First-principles data

Within r2SCAN+rVV10, the Mössbauer signal from 119Sn nuclei in monoclinic Cl8NaSn2Y (P2/m, monoclinic) is found to have an isomer shift at Sn nuclei (CaSnO3 or SnO2 standard) of 4.33 mm/s, a tin quadrupole splitting Δ of 0.34 mm/s, a Vzz(Sn) of -3.90 ×10²¹ V/m² and a η of the EFG at Sn of 0.50.
The 119Sn Mössbauer spectrum of Mg3Ru2PdSn3 (P-62m) was studied in DFT (r2SCAN), where its isomer shift at Sn nuclei (CaSnO3 or SnO2 standard) equals 1.64 mm/s, its tin quadrupole splitting Δ equals -0.88 mm/s, its Vzz(Sn) equals 10.4 ×10²¹ V/m² and its η of the EFG at Sn equals 0.29.
The 119Sn Mössbauer spectrum of ZrTiSnC (P-3m1) was studied in DFT (r2SCAN), where its isomer shift at Sn nuclei (CaSnO3 or SnO2 standard) equals 2.07 mm/s, its tin quadrupole splitting Δ equals 2.56 mm/s, its Vzz(Sn) equals -30.8 ×10²¹ V/m² and its η of the EFG at Sn equals 0.00.
The Mössbauer signal from 119Sn nuclei in rhombohedral In2O6SnZn (R3, rhombohedral) was studied in DFT (r2SCAN), where its isomer shift at Sn nuclei (CaSnO3 or SnO2 standard) equals 0.24 mm/s, its tin quadrupole splitting Δ equals -0.27 mm/s, its Vzz(Sn) equals 3.23 ×10²¹ V/m² and its η of the EFG at Sn equals 0.00.
The 119Sn Mössbauer spectrum of Ga4SnSe7 (Pmn21) was studied in r2SCAN+rVV10, where its isomer shift at Sn nuclei (CaSnO3 or SnO2 standard) equals 3.46 mm/s, its tin quadrupole splitting Δ equals 1.29 mm/s, its Vzz(Sn) equals -14.4 ×10²¹ V/m² and its η of the EFG at Sn equals 0.69.
Within DFT (r2SCAN), the 119Sn Mössbauer spectrum of Hf6ZnSn2 (P-62m) is found to have an isomer shift at Sn nuclei (CaSnO3 or SnO2 standard) of 1.63 mm/s, a tin quadrupole splitting Δ of -0.68 mm/s, a Vzz(Sn) of 8.20 ×10²¹ V/m² and a η of the EFG at Sn of 0.00.
The Mössbauer signal from 119Sn nuclei in orthorhombic Ag2SnTe3 (Fdd2, orthorhombic) was studied in r2SCAN+rVV10, where its isomer shift at Sn nuclei (CaSnO3 or SnO2 standard) equals 2.04 mm/s, its tin quadrupole splitting Δ equals 0.84 mm/s, its Vzz(Sn) equals -9.44 ×10²¹ V/m² and its η of the EFG at Sn equals 0.70.
Within r2SCAN+rVV10, the Mössbauer signal from 119Sn nuclei in cubic Ba6FNSn2 (Fm-3m, cubic) is found to have an isomer shift at Sn nuclei (CaSnO3 or SnO2 standard) of 1.85 mm/s and a tin quadrupole splitting Δ of 0.00 mm/s.
Within DFT (r2SCAN), the Mössbauer signal from 119Sn nuclei in orthorhombic AgS3SnY (Pnma, orthorhombic) is found to have an isomer shift at Sn nuclei (CaSnO3 or SnO2 standard) of 3.76 mm/s, a tin quadrupole splitting Δ of 0.74 mm/s, a Vzz(Sn) of -8.92 ×10²¹ V/m² and a η of the EFG at Sn of 0.03.
The Mössbauer signal from 119Sn nuclei in tetragonal SnSr4Te5 (I4/mmm, tetragonal) was studied in r2SCAN+rVV10, where its isomer shift at Sn nuclei (CaSnO3 or SnO2 standard) equals 3.70 mm/s, its tin quadrupole splitting Δ equals -0.09 mm/s, its Vzz(Sn) equals 1.13 ×10²¹ V/m² and its η of the EFG at Sn equals 0.00.
The Mössbauer signal from 119Sn nuclei in hexagonal La5Sn3Sr (P63/mcm, hexagonal) was studied in DFT (r2SCAN), where its isomer shift at Sn nuclei (CaSnO3 or SnO2 standard) equals 1.84 mm/s, its tin quadrupole splitting Δ equals -0.28 mm/s, its Vzz(Sn) equals 3.24 ×10²¹ V/m² and its η of the EFG at Sn equals 0.45.
The Mössbauer signal from 119Sn nuclei in hexagonal CoRu2Sc3Sn3 (P-62m, hexagonal) was studied in DFT (r2SCAN), where its isomer shift at Sn nuclei (CaSnO3 or SnO2 standard) equals 1.67 mm/s, its tin quadrupole splitting Δ equals -1.07 mm/s, its Vzz(Sn) equals 12.8 ×10²¹ V/m² and its η of the EFG at Sn equals 0.16.
Within DFT (r2SCAN), the Mössbauer signal from 119Sn nuclei in rhombohedral B6O18SnSr7 (R-3, rhombohedral) is found to have an isomer shift at Sn nuclei (CaSnO3 or SnO2 standard) of 0.05 mm/s, a tin quadrupole splitting Δ of -0.30 mm/s, a Vzz(Sn) of 3.62 ×10²¹ V/m² and a η of the EFG at Sn of 0.00.
The 119Sn Mössbauer spectrum of SnGe4O9 (C2) was studied in DFT (r2SCAN), where its isomer shift at Sn nuclei (CaSnO3 or SnO2 standard) equals 4.08 mm/s, its tin quadrupole splitting Δ equals 1.38 mm/s, its Vzz(Sn) equals -16.2 ×10²¹ V/m² and its η of the EFG at Sn equals 0.38.
Within DFT (r2SCAN), the Mössbauer signal from 119Sn nuclei in orthorhombic ScSnTi2 (Cmcm, orthorhombic) is found to have an isomer shift at Sn nuclei (CaSnO3 or SnO2 standard) of 1.74 mm/s, a tin quadrupole splitting Δ of -0.08 mm/s, a Vzz(Sn) of 0.90 ×10²¹ V/m² and a η of the EFG at Sn of 0.76.
The Mössbauer signal from 119Sn nuclei in trigonal I6SnTlV (P312, trigonal) was studied in r2SCAN+rVV10, where its isomer shift at Sn nuclei (CaSnO3 or SnO2 standard) equals 3.23 mm/s, its tin quadrupole splitting Δ equals -0.09 mm/s, its Vzz(Sn) equals 1.05 ×10²¹ V/m² and its η of the EFG at Sn equals 0.00.